According to r²SCAN shifted to the HSE06 gap, BaCe2MnN4 (Cmcm) has a calculated absorption threshold measured from the band-gap energy of 0.25 eV, a threshold energy for direct absorption of 10 per micrometer of 1.35 eV, an α_dir(589 nm) of 22 per μm and an ideal solar cell efficiency for a 0.5 μm thick absorber with direct absorption only of 23.7 %.

At the r²SCAN+rVV10 shifted to the HSE06 gap level, TlSrSBr (#160) shows a threshold energy for direct absorption of 1 per micrometer of 3.62 eV, a calculated absorption threshold measured from the band-gap energy of 0.22 eV, a threshold energy for direct absorption of 10 per micrometer of 4.03 eV, an α_dir(589 nm) of 0.00 per μm and an ideal solar cell efficiency for a 0.5 μm thick absorber with direct absorption only of 1.0 %.

At the r²SCAN level, BaLaMg₂Ni (#123) shows a second-order elastic constant C11 of 71.3 GPa, a second-order elastic constant C12 of 3.9 GPa, a second-order elastic constant C13 of 19.0 GPa, a second-order elastic constant C33 of 97.7 GPa, a second-order elastic constant C44 of 21.3 GPa and a second-order elastic constant C66 of 10.7 GPa.

At the v2-sregTM level, silver (Ag) (#225) (+1.6% strain along [111], no Poisson relaxation) shows an average DOS within approximately ±0.2 eV of the Fermi level of 0.272 states/eV per atom, an average Fermi velocity of 13.94 10⁵ m/s, a directionally averaged bare plasma frequency of 8.994 eV, an in-plane Drude plasma frequency of 9.012 eV, a Drude plasma energy ħω_p along the c axis of 8.957 eV and a ρ × λ (directional average) of 8.653 10⁻¹⁶ Ω m². Measurements on unstrained Ag (Fm-3m) find a plasma energy of 9.1 eV (300 K, infrared Drude fit), a plasma energy of 8.88 eV (Drude fit to reflectance) and a plasma energy of 9 eV.

At the r²SCAN+U level, CuMn₂(PO₄)₃ (#2) shows a saturation magnetisation μ_0M_s of 0.34 T.

At the HSE level, Y2Au5F21 (P2/c) shows an electronic dielectric constant of 2.51, an optical index n of 1.58, a birefringence Δn of 0.069, a normal-incidence reflectivity from ε_∞ of 0.051 and an electronic dipole polarizability of 33.9 Å³ per formula unit.

According to r²SCAN, Tb₄PtGa₁₂ (#229) has a Tb 5d PDOS at E_F (states/eV/Tb atom) of 0.24, a Pt 5d PDOS at E_F (states/eV/Pt atom) of 0.094, a Ga 4s PDOS at E_F (states/eV/Ga atom) of 0.051 and a Ga 4p PDOS at E_F (states/eV/Ga atom) of 0.12.

According to r²SCAN, NbMo3Ga2C2 (P3m1) (remark: metallic, and in good metals electrons carry most of the heat) has a ratio of bulk to shear moduli (K/G) of 1.96, a longitudinal speed of sound of 6.31 km s⁻¹, a transverse wave speed c_T of 3.48 km s⁻¹, an average sound velocity of 3.88 km s⁻¹, a Debye temperature T_D of 484 K and a minimum lattice thermal conductivity of 1.3 W m-1 K-1.

At the r²SCAN level, K3Na2InO4 (P21/c) shows an enthalpy of formation of -1.5 eV atom⁻¹.

According to r²SCAN+rVV10, C₇H₃NO₄Zn (#33) has a hydrostatic pressure coefficient of the energy gap of -169 meV/GPa, a calculated dE_g/d ln V of 3.92 eV and an inverse volume compressibility of 23.2 GPa.

At the r²SCAN level, InHf2TaO8 (I-42m) shows a volume per atom of 11 A^3/atom.

At the r²SCAN level, AgAu₆Ga (#123) shows an avg. Bader charge (Ag) of 0.28 e, an avg. Bader charge (Au) of -0.17 e and an avg. Bader charge (Ga) of 0.73 e.

At the r²SCAN level, SrAg₂SiSe₂S₂ (#5) shows a hole effective mass along [010] of 0.31 m0, a hole eff. mass (14° from c) of 0.35 m0 and an effective hole mass along a direction tilted 14° from the normal to the b–c plane of 0.75 m0.

At the r²SCAN level, double perovskite Pr₂MgIrO₆ shows a hole effective mass along [010] of 2.2 m0, a m_h* along a of 3.5 m0 and an effective hole mass along the ab-plane normal of 21 m0.

At the r²SCAN+U level, Zn₂MnTeO₆ (#15) (at 600 kelvin) shows a lattice thermal conductivity along the a axis of 3.5 W m-1 K-1, a LTC along the b-axis of 4.5 W m-1 K-1 and a c-axis phonon thermal conductivity k_ph of 5.1 W m-1 K-1.

At the HSE06 with spin-orbit coupling level, Pd₂AuBi (#225) shows a SOC-induced band gap narrowing (HSE06) of 0.00 eV.

According to HSE, Cd2ZnS3 (Imm2) has an electronic dielectric constant of 5.17, an optical index n of 2.27, a birefringence Δn of 0.015, a normal-incidence reflectivity from ε_∞ of 0.151 and an electronic dipole polarizability of 19.4 Å³ per formula unit.

According to PBEsol+DMFT, Ir₄Co₅ (#139) has a largest long-lived d-shell local moment in the paramagnetic state of 0.614 μ_B, a max. d-shell μ_inst of 1.579 μ_B and an effective mass enhancement of 1.661.

At the r²SCAN+rVV10 with HSE06 band edges level, the Se vacancy (V_Se) in WMo₃Se₈ (#187) (2h position, fractional coordinates 1/3, 2/3, 0.44, in the growth environment where the defect forms most easily) (remark: further charges may be stable) shows a formation energy ΔE_f with the Fermi level at the center of the bandgap of 2.06 eV.

According to r²SCAN+rVV10, a film of orthorhombic SiSe₂ (100) on tetragonal SnO₂ (101) has an interface separation energy of 0.308 J/m2, a shortest nearest-neighbour distance across the interface of 2.89 Å and a dipole potential step across the interface of -1.15 eV.

At the r²SCAN level, Ba₂In₆Sn₃ (#189) shows an unscreened plasma frequency of 3.45 eV, an rms band velocity at the Fermi level of 5.65 ×10⁵ m/s, a λ × ρ_0 of 24.8 ×10⁻¹⁶ Ω m², a lowest free-carrier plasma energy of 3.36 eV, a plasma frequency along the direction where it is highest of 3.50 eV and a ρλ product along the best axis of 23.3 ×10⁻¹⁶ Ω m².

According to PET-OMAD-S (machine-learned potential), Cs₂BaSrSb₂ (#51) (2:2 superlattice) has an enthalpy of formation of -0.8 eV atom⁻¹.

According to vdW-DF-cx, SrCaO2 (P4/mmm) has a min. optical phonon freq. at Γ (imag. as negative) of 139.7 1/cm.

According to r²SCAN, MgPd₆Cu₂ (#136) has an enthalpy of formation of -0.2 eV atom⁻¹.